monoclinic C₆H₉KO₈ (space group P2₁, No. 4) | r2SCAN+rVV10 | me* (DOS) 2.2 m_e | effective density of states in the conduction band at 300 K 8.3e+19 cm⁻³ | energy separation to the next conduction band 0.35 eV | hole effective mass 9.3 m_e | density of states effective mass of holes 10 m_e | effective density of states in the valence band at 300 K 8.2e+20 cm⁻³
Ag2HgSnSe3S (space group Cm) | r2SCAN+rVV10 | me* (DOS) 0.071 m_e | effective density of states in the conduction band at 300 K 4.7e+17 cm⁻³ | energy separation to the next conduction band 2.31 eV | hole effective mass 0.76 m_e | density of states effective mass of holes 1.2 m_e | effective density of states in the valence band at 300 K 3.3e+19 cm⁻³